| formula | symmetry | functional | remark | result |
|---|---|---|---|---|
| Mo4N5 | P63mc | r2SCAN | - | unit-cell volume (18 atoms) 176.9 Å³ |
| hexagonal CsTaSe<sub>3</sub> | P6<sub>3</sub>/mmc, No. 194 | HSEsol | - | volume of the unit cell 295.1 Å³; number of atoms in the cell 10; volume per atom 29.51 Å³ |
| triclinic W<sub>26</sub>S<sub>53</sub> | P1, No. 1 | r²SCAN+D4 | - | cell volume V 1506 Å³; number of formula units Z 1 |
| Ba<sub>2</sub>FeWO<sub>6</sub> double perovskite | Fm-3m, No. 225 | CHGNet 0.3.0 (machine-learned potential) | - | unit-cell volume 569.2 Å³; number of formula units Z 4; volume per atom 14.23 Å³ |
| InBP2 | R3m | PBE | - | conventional cell volume (hexagonal axes, 12 atoms) 222.3 Å³; volume per atom 18.52 Å³ |
| SrFeO4 | Pnma | r2SCAN | - | cell volume V 327.8 Å³; number of atoms in the cell 24; volume per atom 13.66 Å³ |
| Rb2ZnO2 | Ibam | AM05 | - | unit cell volume 382.2 Å³; number of formula units Z 4; volume per atom 19.11 Å³ |
| rhombohedral FeIr<sub>3</sub>Sn<sub>4</sub> | R3, No. 146 | MACE-MPA-0 (machine-learned potential) | not the ground state | unit cell volume (hexagonal axes, 24 atoms) 416.5 Å³; volume per atom 17.36 Å³ |
| rhombohedral CuCo<sub>5</sub>O<sub>8</sub> | R-3m, No. 166 | r²SCAN+U | - | unit cell volume (hexagonal axes, Z = 3) 401.9 Å³; volume per atom 9.570 Å³ |
| orthorhombic Mn<sub>2</sub>Mg<sub>5</sub>Ga | Pbam, No. 55 | PBEsol | - | unit cell volume 284.4 Å³; number of formula units Z 2; volume per atom 17.77 Å³ |
| Mg3VO4 | P2/c | PET-OMat-S (machine-learned potential) | - | volume of the conventional unit cell (Z = 2) 159.3 Å³; volume per atom 9.958 Å³ |
| rhombohedral InCuS | R-3m, No. 166 | r2SCAN | - | volume of the unit cell (hexagonal axes, Z = 12) 804.8 Å³ |